First-principles data

Q: What does r2SCAN give for orthorhombic TiCu3Ga (#63)?
A: The bare plasma frequency ωpl is 3.89 eV, the rms Fermi velocity ⟨v_F²⟩^(1/2) is 4.47 ×10⁵ m/s, the bulk resistivity × electron mean free path is 15.7 ×10⁻¹⁶ Ω m², the minimum plasma frequency is 3.16 eV, the highest plasma frequency ωp in any direction is 4.57 eV and the ρλ product along the best axis is 12.0 ×10⁻¹⁶ Ω m².

Q: What does r2SCAN give for hexagonal Ni2SbTe (#187)?
A: The bare plasma frequency ωpl is 5.42 eV, the rms Fermi velocity ⟨v_F²⟩^(1/2) is 5.75 ×10⁵ m/s, the bulk resistivity × electron mean free path is 10.4 ×10⁻¹⁶ Ω m², the minimum plasma frequency is 5.15 eV, the highest plasma frequency ωp in any direction is 5.55 eV and the ρλ product along the best axis is 10.0 ×10⁻¹⁶ Ω m².

Task: estimate the r²SCAN+rVV10 result for SrCaAg2Bi2 (P-3m1).
Answer: bare plasma frequency ωpl 0.53 eV, rms Fermi velocity ⟨v_F²⟩^(1/2) 3.53 ×10⁵ m/s, bulk resistivity × electron mean free path 694 ×10⁻¹⁶ Ω m², minimum plasma frequency 0.29 eV, highest plasma frequency ωp in any direction 0.61 eV and ρλ product along the best axis 533 ×10⁻¹⁶ Ω m²

Q: What does r2SCAN give for Ba6MgIn3 (P21/m)?
A: The bare plasma frequency ωpl is 1.60 eV, the rms Fermi velocity ⟨v_F²⟩^(1/2) is 2.36 ×10⁵ m/s, the bulk resistivity × electron mean free path is 48.4 ×10⁻¹⁶ Ω m², the minimum plasma frequency is 1.17 eV, the highest plasma frequency ωp in any direction is 1.86 eV and the ρλ product along the best axis is 38.7 ×10⁻¹⁶ Ω m².

Q: What does r2SCAN give for rhombohedral Sr4Pt2Ag (#166)?
A: The bare plasma frequency ωpl is 3.02 eV, the rms Fermi velocity ⟨v_F²⟩^(1/2) is 4.05 ×10⁵ m/s, the bulk resistivity × electron mean free path is 23.8 ×10⁻¹⁶ Ω m², the minimum plasma frequency is 3.01 eV, the highest plasma frequency ωp in any direction is 3.03 eV and the ρλ product along the best axis is 22.8 ×10⁻¹⁶ Ω m².

Task: estimate the r2SCAN result for TaNb2Si6 (C222).
Answer: bare plasma frequency ωpl 3.52 eV, rms Fermi velocity ⟨v_F²⟩^(1/2) 4.65 ×10⁵ m/s, bulk resistivity × electron mean free path 20.0 ×10⁻¹⁶ Ω m², minimum plasma frequency 3.12 eV, highest plasma frequency ωp in any direction 4.08 eV and ρλ product along the best axis 19.3 ×10⁻¹⁶ Ω m²

Q: What does r2SCAN give for Sr2AgGe3 (Fmmm)?
A: The bare plasma frequency ωpl is 1.62 eV, the rms Fermi velocity ⟨v_F²⟩^(1/2) is 4.35 ×10⁵ m/s, the bulk resistivity × electron mean free path is 83.3 ×10⁻¹⁶ Ω m², the minimum plasma frequency is 1.29 eV, the highest plasma frequency ωp in any direction is 1.93 eV and the ρλ product along the best axis is 61.7 ×10⁻¹⁶ Ω m².

Task: estimate the r2SCAN result for hexagonal Y3Rh9In3Si2 (#189).
Answer: bare plasma frequency ωpl 3.06 eV, rms Fermi velocity ⟨v_F²⟩^(1/2) 3.61 ×10⁵ m/s, bulk resistivity × electron mean free path 20.8 ×10⁻¹⁶ Ω m², minimum plasma frequency 2.36 eV, highest plasma frequency ωp in any direction 4.12 eV and ρλ product along the best axis 11.3 ×10⁻¹⁶ Ω m²

Q: What does r²SCAN+rVV10 give for monoclinic La4SiTe2Se (#10)?
A: The bare plasma frequency ωpl is 3.12 eV, the rms Fermi velocity ⟨v_F²⟩^(1/2) is 5.19 ×10⁵ m/s, the bulk resistivity × electron mean free path is 27.5 ×10⁻¹⁶ Ω m², the minimum plasma frequency is 2.74 eV, the highest plasma frequency ωp in any direction is 3.43 eV and the ρλ product along the best axis is 23.3 ×10⁻¹⁶ Ω m².

Q: What does r2SCAN give for Y3Ag4Si4 (Immm)?
A: The bare plasma frequency ωpl is 2.96 eV, the rms Fermi velocity ⟨v_F²⟩^(1/2) is 5.53 ×10⁵ m/s, the bulk resistivity × electron mean free path is 33.8 ×10⁻¹⁶ Ω m², the minimum plasma frequency is 2.09 eV, the highest plasma frequency ωp in any direction is 3.77 eV and the ρλ product along the best axis is 23.6 ×10⁻¹⁶ Ω m².

Task: estimate the r2SCAN result for TaMo2Cr (P4mm).
Answer: bare plasma frequency ωpl 5.70 eV, rms Fermi velocity ⟨v_F²⟩^(1/2) 6.58 ×10⁵ m/s, bulk resistivity × electron mean free path 10.7 ×10⁻¹⁶ Ω m², minimum plasma frequency 5.19 eV, highest plasma frequency ωp in any direction 5.94 eV and ρλ product along the best axis 9.92 ×10⁻¹⁶ Ω m²

Q: What does r2SCAN give for monoclinic Y5ZrN6 (#12)?
A: The bare plasma frequency ωpl is 3.84 eV, the rms Fermi velocity ⟨v_F²⟩^(1/2) is 7.83 ×10⁵ m/s, the bulk resistivity × electron mean free path is 26.5 ×10⁻¹⁶ Ω m², the minimum plasma frequency is 3.65 eV, the highest plasma frequency ωp in any direction is 4.14 eV and the ρλ product along the best axis is 23.1 ×10⁻¹⁶ Ω m².

Q: What does r2SCAN give for tetragonal Ca3AuIn2 (#123)?
A: The bare plasma frequency ωpl is 5.78 eV, the rms Fermi velocity ⟨v_F²⟩^(1/2) is 7.90 ×10⁵ m/s, the bulk resistivity × electron mean free path is 12.7 ×10⁻¹⁶ Ω m², the minimum plasma frequency is 5.74 eV, the highest plasma frequency ωp in any direction is 5.80 eV and the ρλ product along the best axis is 12.5 ×10⁻¹⁶ Ω m².

Q: What does r2SCAN give for cubic ScMgAgAl (#216)?
A: The bare plasma frequency ωpl is 5.26 eV, the rms Fermi velocity ⟨v_F²⟩^(1/2) is 7.58 ×10⁵ m/s and the bulk resistivity × electron mean free path is 13.6 ×10⁻¹⁶ Ω m².

Task: estimate the r²SCAN+rVV10 result for tetragonal Ba4Se3Br (#139).
Answer: bare plasma frequency ωpl 2.85 eV, rms Fermi velocity ⟨v_F²⟩^(1/2) 6.30 ×10⁵ m/s, bulk resistivity × electron mean free path 38.4 ×10⁻¹⁶ Ω m², minimum plasma frequency 2.58 eV, highest plasma frequency ωp in any direction 2.98 eV and ρλ product along the best axis 35.0 ×10⁻¹⁶ Ω m²

Q: What does r2SCAN give for orthorhombic La4Ni3Si (#25)?
A: The bare plasma frequency ωpl is 2.48 eV, the rms Fermi velocity ⟨v_F²⟩^(1/2) is 2.65 ×10⁵ m/s, the bulk resistivity × electron mean free path is 23.4 ×10⁻¹⁶ Ω m², the minimum plasma frequency is 2.13 eV, the highest plasma frequency ωp in any direction is 3.03 eV and the ρλ product along the best axis is 16.4 ×10⁻¹⁶ Ω m².